{"formula": "Heusler LuPd₂In", "case": "(1 1 1) facet, terminated by a half-occupied layer of In, with Pd beneath", "xc": "DFT (r2SCAN)", "surface relaxation Δz of the outer In atoms (relative to the slab center, outward positive) [Å]": -0.14}